1. ordered Ga$_{0.5}$Al$_{0.5}$P (P3m1): WC cell volume V 162.6 Å³, number of atoms in the cell 8
2. Re2STe3 (P-3m1): optPBE-vdW cell volume V 299.8 Å³, number of formula units Z 2, volume per atom 24.98 Å³
3. Y$_{3}$Ni$_{4}$As$_{4}$ (Immm): DFT (PBEsol) cell volume V (Z = 2) 366.6 Å³
4. LuGaAl$_{2}$O$_{6}$ (R3): DFT (PBEsol) cell volume V (hexagonal axes, 30 atoms) 298.8 Å³
5. Ti$_{3}$V$_{3}$Pt$_{2}$ (R32): DFT (r2SCAN) cell volume V (hexagonal axes, Z = 3) 352.3 Å³
6. ordered Ba$_{0.5}$Ca$_{0.5}$F (R-3m): DFT (r2SCAN) cell volume V (hexagonal axes, 12 atoms) 315.6 Å³, volume per atom 26.30 Å³
7. MgCoIrSn (F-43m): DFT (PBEsol) cell volume V 236.6 Å³, number of atoms in the cell 16, volume per atom 14.79 Å³
8. ScNbSi$_{4}$ (I4/mmm): MACE-MPA-0 (machine-learned potential) cell volume V 207.9 Å³, number of formula units Z 2, volume per atom 17.32 Å³
9. ordered ZnS$_{0.75}$Se$_{0.25}$ (I4/mmm): DFT (PBEsol) cell volume V (16 atoms) 262.8 Å³, volume per atom 16.42 Å³
10. delafossite CuGaO2 (R-3m): WC cell volume V (hexagonal axes) 132.2 Å³, number of atoms in the cell 12
11. ScZr$_{4}$Mg (Cmmm): hybrid DFT (HSE06) cell volume V 284.7 Å³, number of formula units Z 2
12. LiSe$_{2}$ (Pa-3): r2SCAN+D4 cell volume V (Z = 4) 255.6 Å³, volume per atom 21.30 Å³
13. Ba$_{3}$SrI$_{4}$Br$_{4}$ (Pm): DFT (PBEsol) cell volume V (12 atoms) 418.1 Å³
14. TiNbN2 (I41/amd): DFT (PBEsol) cell volume V (Z = 4) 158.8 Å³
15. PaFeCoH$_{6}$ (P-6m2): DFT (r2SCAN) cell volume V 67.23 Å³, number of atoms in the cell 9
16. TaSnS$_{4}$ (P-6m2): DFT (LDA) cell volume V 115.9 Å³, number of formula units Z 1
17. Sr$_{6}$CN$_{2}$Te (P4/mmm): DFT (PBEsol) cell volume V (10 atoms) 253.3 Å³
18. CoCu$_{7}$Pd (Imm2): MACE-MPA-0 (machine-learned potential) cell volume V 222.3 Å³, number of atoms in the cell 18
19. Fe$_{2}$CoSi (Cmcm): DFT (PBEsol) cell volume V 169.8 Å³, number of atoms in the cell 16, volume per atom 10.61 Å³
20. Hg$_{2}$P$_{2}$Se$_{6}$ (C2/c): DFT (r2SCAN) cell volume V (40 atoms) 1123 Å³
21. Fe$_{5}$Ni$_{2}$ (C2/m): MACE-MPA-0 (machine-learned potential) cell volume V 163.0 Å³, number of formula units Z 2, volume per atom 11.64 Å³
22. CuInTe$_{2}$ (copper indium ditelluride) (I-42d): DFT (PBEsol) cell volume V 473.7 Å³, number of formula units Z 4
23. MgIrAl (Fdd2): DFT (r2SCAN) cell volume V 356.2 Å³, number of atoms in the cell 24, volume per atom 14.84 Å³
24. Hf4GaC2Se (P-6m2): DFT (PBEsol) cell volume V 125.5 Å³, number of formula units Z 1